First-principles data

According to PBEsol, O2 Ti1 (C2/m, monoclinic) (same cell size and shape as HfO<sub>2</sub>) has a minimum optical phonon frequency ω<sub>min</sub> at the Γ point (imaginary modes negative) of -288.2 1/cm. At the PBEsol level, Mn5Al3 (Im-3m) shows a minimum optical phonon frequency ω<sub>min</sub> at the Γ point (imaginary modes negative) of 72.99 1/cm.